DFT results

crystal & symmetry & case & functional & remark & result \\
\hline
Fe3Ir8 & C2/m & (31-2) surface plane & r2SCAN+rVV10 & - & E_surf 2.75 J m-2 \\
Cu2ZnSnS4 & I-42m & - & r²SCAN & - & occupation n_3d per Cu atom 9.7; centroid of the occupied Cu 3d PDOS (E_VBM = 0) -1.90 eV; occupation n_3d per Zn atom 10; centroid of the occupied Zn 3d PDOS (E_VBM = 0) -7.43 eV; occupation n_5s per Sn atom 1.2; centroid of the occupied Sn 5s PDOS (E_VBM = 0) -9.25 eV \\
Ho2UN4 & Pbam & - & r²SCAN & - & volume per atom 13.9 Å³ per atom \\
Mo2Si & Fddd & - & r²SCAN & - & volume per atom 14.4 Å³ per atom \\
Sn3O4 & P42/mbc & F on O's site, site 8g at 0.33 0.83 0.25, in the growth that favours it most & r2SCAN with HSE06 band edges & - & formation energy (charge +1, Fermi level at VBM) -0.55 eV; formation energy (charge -1, Fermi level at VBM) 2.80 eV \\
Y2IrAl8 & P4/mmm & - & r²SCAN & - & DOS(E_F) (with SOC) 0.26 per eV per atom; cohesive energy including spin-orbit coupling 4.53 eV/atom \\
film of ScPd3(100) on NaTmS2(10-14) & - & - & r2SCAN+rVV10 & this method failed a lab check: work of separation & work of separation 1.50 J m-2 \\
HfTiIr6 & P4/mmm & - & r²SCAN & - & average atomic basin volume of hafnium from Bader analysis 10.8 Å³; average atomic basin volume of titanium from Bader analysis 8.4 Å³; average atomic basin volume of iridium from Bader analysis 16.6 Å³ \\
Zr2SiGe & Pmn21 & - & HSE06 & - & calculated band-gap energy 0.00 eV \\
elpasolite Rb2NaGaF6 & - & - & r²SCAN & - & proportion of the positive part of the thermal expansion coefficient α at 300 K cancelled by phonons with Grüneisen parameter γ < 0, from the r2SCAN functional 0.00 % \\
FeBrO2 & P2/c & - & HSE06 & - & calculated direct gap E_g^dir 1.11 eV \\
Li4CrW2SbO12 & P1 & - & r2SCAN+U & - & θ_CW -19 K \\